rhombohedral Cs4CdAsP (space group R3m, rhombohedral) by DFT-r2SCAN -> unit cell volume (hexagonal axes, 21 atoms) 989.2 Å³
orthorhombic BaCa2Zn (space group Cmcm, orthorhombic) by DFT-r2SCAN -> unit cell volume 634.7 Å³, number of formula units Z 4, volume per atom 39.67 Å³
trigonal CsNaUCl6 (space group P-31c, trigonal) by r²SCAN+U -> unit cell volume 672.3 Å³, number of formula units Z 2
rhombohedral HfTa2Nb2 (space group R-3m, rhombohedral) by DFT-r2SCAN -> unit cell volume (hexagonal axes, 15 atoms) 280.9 Å³, volume per atom 18.73 Å³